According to PET-OMat-S (machine-learned potential), tetragonal AlIrZn2 (space group I-4m2, No. 119) has a unit cell volume of 113.4 Å³ and a number of atoms in the cell of 8.

At the PET-OMat-S (machine-learned potential) level, tetragonal MnFeCo6 (space group P4/mmm, No. 123) shows a unit cell volume (8 atoms) of 87.72 Å³.

At the r2SCANh level, La2Be3H12 (space group Im-3m) shows a unit cell volume (68 atoms) of 698.4 Å³.

At the DFT (PBEsol) level, rhombohedral Li4Ag2PbBi (space group R3m, No. 160) shows a volume of the conventional unit cell (hexagonal axes) of 446.2 Å³ and a number of atoms in the cell of 24.